First-principles data

* PdAu7 in Fm-3m: DFT (r2SCAN) energy above hull 3 meV/atom, cohesive energy 3.55 eV/atom, states at Fermi level 0.28 per eV per atom, unenhanced Sommerfeld coefficient 5.28 mJ/(mol K²), density 17.95 g/cm³, formation energy with spin-orbit coupling -0.050 eV/atom
* Co5Zr4Y in P4/mmm: DFT (r2SCAN) energy above hull 0.0 meV/atom, cohesive energy 5.33 eV/atom, states at Fermi level 0.45 per eV per atom, unenhanced Sommerfeld coefficient 10.6 mJ/(mol K²), density 7.28 g/cm³
* ScZrP in P-62m: DFT (r2SCAN) energy above hull 18 meV/atom, cohesive energy 5.56 eV/atom, states at Fermi level 0.55 per eV per atom, unenhanced Sommerfeld coefficient 3.90 mJ/(mol K²), density 5.08 g/cm³
* Al8Cu4Yb in I4/mmm: DFT (r2SCAN) isochoric heat capacity (50 K) 57 J/(mol K), isochoric heat capacity (100 K) 161 J/(mol K), isochoric heat capacity (200 K) 261 J/(mol K), isochoric heat capacity (298 K) 292 J/(mol K), isochoric heat capacity (600 K) 316 J/(mol K), isochoric heat capacity (1000 K) 321 J/(mol K)
* Co3Sc2Si in P63/mmc: DFT (r2SCAN) isochoric heat capacity (50 K) 21.6 J/(mol K), isochoric heat capacity (100 K) 75.0 J/(mol K), isochoric heat capacity (200 K) 122.4 J/(mol K), isochoric heat capacity (298 K) 136.2 J/(mol K), isochoric heat capacity (600 K) 146.4 J/(mol K), isochoric heat capacity (1000 K) 148.2 J/(mol K)
* non-crystalline Fe–B–P (65 at.% Fe, 29 at.% B and 6 at.% P): DFT (r2SCAN) (remark: a learned potential made the glass) vibrational entropy at 300 K 2.68 k_B per atom, zero-point energy 56.6 meV/atom
* Zn10CuPt6 in P-31m: DFT (r2SCAN) energy above hull 89 meV/atom, cohesive energy 3.53 eV/atom, states at Fermi level 0.29 per eV per atom, unenhanced Sommerfeld coefficient 11.7 mJ/(mol K²), density 12.69 g/cm³, formation energy with spin-orbit coupling -0.403 eV/atom
* Ru2Sr2CP2 in C2/m: DFT (r2SCAN) energy above hull 30 meV/atom, cohesive energy 5.17 eV/atom, states at Fermi level 0.53 per eV per atom, unenhanced Sommerfeld coefficient 8.82 mJ/(mol K²), density 5.64 g/cm³
* cotunnite (PbCl2) in Pnma, at 8 GPa: PET-OMAD-S (machine-learned potential) lowest optical phonon at the zone centre (negative if imaginary) 35.29 cm⁻¹, mean linear thermal expansion coefficient at 300 K 16.74 10⁻⁶/K, mean Grüneisen parameter at 300 K 2.005, heat capacity at constant pressure at 300 K 73.50 J/(mol K), entropy at 298.15 K 116.16 J/(mol K); vs experimental value: PbCl2 (Pnma) at ambient pressure: linear thermal expansion coefficient = 31 10⁻⁶/K (293 to 393 K), heat capacity = 76.99 J/(mol K) (298 K), standard entropy = 32.5 cal/(mol K) (single crystal, 298 K, emf cell measurements)
* Os3RuRb2O12 in R-3m: DFT (r2SCAN) energy above hull 9 meV/atom, cohesive energy 5.00 eV/atom, states at Fermi level 0.27 per eV per atom, unenhanced Sommerfeld coefficient 11.3 mJ/(mol K²), density 6.66 g/cm³, formation energy with spin-orbit coupling -1.332 eV/atom
* Ir5Ac2B4 in Fmmm: DFT (r2SCAN) energy above hull 2 meV/atom, cohesive energy 6.85 eV/atom, states at Fermi level 0.22 per eV per atom, unenhanced Sommerfeld coefficient 5.7 mJ/(mol K²), density 14.64 g/cm³, formation energy with spin-orbit coupling -0.705 eV/atom
* Mg2SiGeO6 in R3: PET-OMAD-S (machine-learned potential) mean linear thermal expansion coefficient at 300 K 7.124 10⁻⁶/K, thermal expansion coefficient across the c axis at 300 K 6.977 10⁻⁶/K, thermal expansion coefficient along the c axis at 300 K 7.419 10⁻⁶/K, mean Grüneisen parameter at 300 K 1.274, heat capacity at constant pressure at 300 K 172.0 J/(mol K), entropy at 298.15 K 127.6 J/(mol K)
* MnCu3Se4 in I-42m: DFT (r2SCAN) isochoric heat capacity (50 K) 75.2 J/(mol K), isochoric heat capacity (100 K) 137.6 J/(mol K), isochoric heat capacity (200 K) 179.2 J/(mol K), isochoric heat capacity (298 K) 190.4 J/(mol K), isochoric heat capacity (600 K) 196.8 J/(mol K), isochoric heat capacity (1000 K) 198.4 J/(mol K)
* Hf3MgN4 in Pm-3m: r2SCAN, quasi-harmonic to first order, at constant pressure, with the electrons' part, if any heat capacity at constant pressure at 300 K by r2SCAN 157.6 J/(mol K)
* Hf2TiPd3 in Cmmm: DFT (r2SCAN) energy above hull 85 meV/atom, cohesive energy 5.53 eV/atom, states at Fermi level 0.73 per eV per atom, unenhanced Sommerfeld coefficient 10.32 mJ/(mol K²), density 11.4 g/cm³, formation energy with spin-orbit coupling -0.581 eV/atom
* FeCs2O4 in Pnma: r2SCAN+U isochoric heat capacity (50 K) 65.1 J/(mol K), isochoric heat capacity (100 K) 96.6 J/(mol K), isochoric heat capacity (200 K) 125.3 J/(mol K), isochoric heat capacity (298 K) 141.4 J/(mol K), isochoric heat capacity (600 K) 162.4 J/(mol K), isochoric heat capacity (1000 K) 170.1 J/(mol K)
* TaVCo in Imma: DFT (r2SCAN) energy above hull 27 meV/atom, cohesive energy 5.95 eV/atom, states at Fermi level 1.00 per eV per atom, unenhanced Sommerfeld coefficient 7.08 mJ/(mol K²), density 11.79 g/cm³, formation energy with spin-orbit coupling -0.170 eV/atom
* InTi2Zr in P4/mmm: DFT (r2SCAN) energy above hull 14 meV/atom, cohesive energy 4.58 eV/atom, states at Fermi level 0.70 per eV per atom, unenhanced Sommerfeld coefficient 6.64 mJ/(mol K²), density 6.32 g/cm³
* ThHTeI in R3m: r2SCAN+rVV10 vibrational entropy (50 K) 23.6 J/(mol K), vibrational entropy (100 K) 59.6 J/(mol K), vibrational entropy (200 K) 106.8 J/(mol K), vibrational entropy (298 K) 137.6 J/(mol K), vibrational entropy (600 K) 197.6 J/(mol K), vibrational entropy (1000 K) 246.0 J/(mol K)
* MgZn2N2 in P-3m1: r2SCAN, harmonic ratio of the lowest phonon gap's upper edge to its lower (1 if there is no gap) by r2SCAN 1, zero-point energy by r2SCAN 55.7 meV per atom, vibrational entropy at 298 K by r2SCAN 115.0 J/(mol K)
* GaCuNb in I4/mmm: DFT (r2SCAN) energy above hull 65 meV/atom, cohesive energy 4.65 eV/atom, states at Fermi level 0.41 per eV per atom, unenhanced Sommerfeld coefficient 2.88 mJ/(mol K²), density 8.45 g/cm³
* PtRh2 in I4/mmm: PBEsol+DMFT electronic heat capacity coefficient γ 12.552 mJ/(mol K²)
* VSrTeO6 in P-31c: DFT (r2SCAN) isochoric heat capacity (50 K) 29.7 J/(mol K), isochoric heat capacity (100 K) 70.2 J/(mol K), isochoric heat capacity (200 K) 131.4 J/(mol K), isochoric heat capacity (298 K) 167.4 J/(mol K), isochoric heat capacity (600 K) 206.1 J/(mol K), isochoric heat capacity (1000 K) 217.8 J/(mol K)
* NbCoRhIn in F-43m: DFT (r2SCAN) energy above hull 0.0 meV/atom, cohesive energy 5.09 eV/atom, states at Fermi level 0.14 per eV per atom, unenhanced Sommerfeld coefficient 1.28 mJ/(mol K²), density 9.84 g/cm³